Ta2Mn3O8 in I4_1/a by B3LYP (remark: in its own antiferromagnetic order) → net magnetic moment μ 0.00 Bohr magnetons per atom